Within r²SCAN+rVV10 and r²SCAN, Cd2Se3TeZn2 (space group C2) is found to have a frequency of the most intense Raman mode of 61 cm-1, an area percentage of the strongest Raman peak of 35, a differential Raman cross section per unit volume of the strongest line of 290 ×10⁻⁹ per cm per sr, a total Raman scattering efficiency S of 820 ×10⁻⁹ per cm per sr and a mean optical dielectric constant of 6.86.
wurtzite boron arsenide was studied in DFT-r2SCAN, where its frequency of the most intense Raman mode equals 690 cm-1, its area percentage of the strongest Raman peak equals 50, its differential Raman cross section per unit volume of the strongest line equals 1200 ×10⁻⁹ per cm per sr, its total Raman scattering efficiency S equals 2400 ×10⁻⁹ per cm per sr and its mean optical dielectric constant equals 9.15.
Within r²SCAN+rVV10 and r²SCAN, O7SeTe2 (space group Pmn21) is found to have a frequency of the most intense Raman mode of 83 cm-1, an area percentage of the strongest Raman peak of 10, a differential Raman cross section per unit volume of the strongest line of 250 ×10⁻⁹ per cm per sr, a total Raman scattering efficiency S of 2500 ×10⁻⁹ per cm per sr and a mean optical dielectric constant of 4.01.
Within DFT-r2SCAN, lithium scandium pyrophosphate (space group P21) is found to have a frequency of the most intense Raman mode of 1082 cm-1, an area percentage of the strongest Raman peak of 8, a differential Raman cross section per unit volume of the strongest line of 16 ×10⁻⁹ per cm per sr, a total Raman scattering efficiency S of 190 ×10⁻⁹ per cm per sr and a mean optical dielectric constant of 2.67.
Ca3N3V (space group Cmcm) was studied in DFT-r2SCAN, where its frequency of the most intense Raman mode equals 776 cm-1, its area percentage of the strongest Raman peak equals 42, its differential Raman cross section per unit volume of the strongest line equals 1500 ×10⁻⁹ per cm per sr, its total Raman scattering efficiency S equals 3700 ×10⁻⁹ per cm per sr and its mean optical dielectric constant equals 7.39.
Within DFT-r2SCAN, K2O12P4Pb (space group I-4) is found to have a frequency of the most intense Raman mode of 1150 cm-1, an area percentage of the strongest Raman peak of 22, a differential Raman cross section per unit volume of the strongest line of 58 ×10⁻⁹ per cm per sr, a total Raman scattering efficiency S of 260 ×10⁻⁹ per cm per sr and a mean optical dielectric constant of 2.61.
AsBi3O7 (space group R3m) was studied in DFT-r2SCAN, where its frequency of the most intense Raman mode equals 98 cm-1, its area percentage of the strongest Raman peak equals 24, its differential Raman cross section per unit volume of the strongest line equals 610 ×10⁻⁹ per cm per sr, its total Raman scattering efficiency S equals 2500 ×10⁻⁹ per cm per sr and its mean optical dielectric constant equals 4.96.
Within DFT-r2SCAN, C-type neodymium oxide is found to have a frequency of the most intense Raman mode of 361 cm-1 and a mean optical dielectric constant of 3.98.